r²SCAN predicts that Fe1 Ga2 Pd1 Rh4 (space group P4/mmm, no. 123) has a conventional cell volume of 110.3 Å³ and a number of formula units Z of 1.
r²SCAN predicts that Cr1 Ga12 (space group Im-3, no. 204) (remark: doubtful) has a conventional cell volume of 447.5 Å³ and a number of formula units Z of 2.
MACE-MPA-0 (machine-learned potential) gives Fe3GaCd2 (space group P4/mmm) a conventional cell volume (Z = 1) of 90.44 Å³.
r²SCAN gives Al1 P3 Pt7 Sr2 (space group I-4m2, no. 119) a conventional cell volume of 451.4 Å³ and a number of formula units Z of 2.
PBE+U gives Al3 Gd10 Ru1 (space group P6_3/mmc, no. 194) a conventional cell volume of 790.7 Å³, a number of formula units Z of 2 and a volume per atom of 28.24 Å³.
rVV10 gives B1 C1 Zr2 (space group Amm2, no. 38) a conventional cell volume (Z = 2) of 103.9 Å³.
PBE+rVV10L gives C1 Ga1 Sc3 (space group Pm-3m, no. 221) a conventional cell volume of 89.27 Å³ and a number of atoms in the cell of 5.
r²SCAN predicts that Mn3 Se6 Si2 (space group P-31c, no. 163) has a conventional cell volume (22 atoms) of 494.6 Å³.
r²SCAN predicts that Au1 Cl1 I2 K4 (space group P-1, no. 2) has a conventional cell volume (Z = 2) of 633.0 Å³.
GGA-PBEsol gives CaGeBr6 (space group Fm-3m) a conventional cell volume of 1209 Å³, a number of atoms in the cell of 32 and a volume per atom of 37.80 Å³.
GGA-PBE predicts that C1 Hf1 N1 Zr1 (space group P4/mmm, no. 123) has a conventional cell volume of 49.44 Å³ and a number of formula units Z of 1.
r²SCAN+rVV10 predicts that Hf1 Nb1 Pt2 S8 (space group C2/m, no. 12) has a conventional cell volume (Z = 2) of 478.8 Å³.
GGA-PBE gives Cl3 K2 P3 Ta2 (space group Amm2, no. 38) a conventional cell volume (20 atoms) of 465.7 Å³ and a volume per atom of 23.28 Å³.
r²SCAN+rVV10 predicts that Cl9 Cs3 Tl2 (space group R-3c, no. 167) has a conventional cell volume (hexagonal axes) of 2549 Å³ and a number of atoms in the cell of 84.
GGA-PBEsol predicts that As1 B1 In1 N1 (space group R3m, no. 160) has a conventional cell volume (hexagonal axes, 12 atoms) of 177.3 Å³ and a volume per atom of 14.77 Å³.
r²SCAN+U predicts that Co2 O5 Rb2 (space group C2/c, no. 15) has a conventional cell volume of 609.1 Å³, a number of atoms in the cell of 36 and a volume per atom of 16.92 Å³.
GGA-PBEsol predicts that CdGeN2 (space group I-42d) has a conventional cell volume (16 atoms) of 207.6 Å³.
r²SCAN predicts that Br2 Ca1 O4 (space group C2/m, no. 12) has a conventional cell volume (Z = 2) of 223.3 Å³ and a volume per atom of 15.95 Å³.
r²SCAN predicts that Ge8S5SeTe2 (space group P2/m) has a conventional cell volume of 351.9 Å³, a number of atoms in the cell of 16 and a volume per atom of 21.99 Å³.
r²SCAN predicts that Ag1 Al3 In1 Ru2 (space group Amm2, no. 38) has a conventional cell volume (28 atoms) of 433.0 Å³.
GGA-PBEsol gives Cu1 O6 Ti2 Y1 (space group Pmn2_1, no. 31) a conventional cell volume (Z = 2) of 217.4 Å³.
SevenNet-0 (machine-learned potential) predicts that Pd1 Si2 Zr2 (space group Immm, no. 71) has a conventional cell volume (10 atoms) of 171.7 Å³.
r²SCAN-L predicts that Ni3 S4 (space group Fd-3m, no. 227) has a conventional cell volume of 843.9 Å³ and a number of atoms in the cell of 56.
r²SCAN predicts that I1 Pr2 Zn2 (space group P-6m2, no. 187) has a conventional cell volume (Z = 1) of 138.9 Å³.
r²SCAN predicts that C1 F6 Rb2 (space group I-42m, no. 121) has a conventional cell volume (Z = 2) of 320.6 Å³ and a volume per atom of 17.81 Å³.
r²SCAN gives β-Sn (space group I4_1/amd, no. 141) a conventional cell volume (4 atoms) of 110.3 Å³.
GGA-PBE predicts that Ba1 Ca1 O6 Ti2 (space group R3m, no. 160) has a conventional cell volume (hexagonal axes) of 380.4 Å³ and a number of formula units Z of 3.
r²SCAN+D3(BJ) gives As2 Ba1 Ca1 Mg2 P2 Sr2 (space group Cm, no. 8) a conventional cell volume (20 atoms) of 550.9 Å³.
PBE0 predicts that GdRh2Si2 (space group I4/mmm) has a conventional cell volume of 162.8 Å³, a number of formula units Z of 2 and a volume per atom of 16.28 Å³.
N12 gives La1 S1 Se1 (space group Cm, no. 8) a conventional cell volume of 325.7 Å³, a number of atoms in the cell of 12 and a volume per atom of 27.14 Å³.
PET-MAD-S 1.6+D3(BJ) (machine-learned potential) predicts that Bi1 F1 S1 (space group P3m1, no. 156) has a conventional cell volume (3 atoms) of 61.23 Å³.
r²SCAN predicts that Ag1 Pd2 Si4 (space group R-3m, no. 166) has a conventional cell volume (hexagonal axes, Z = 3) of 349.2 Å³ and a volume per atom of 16.63 Å³.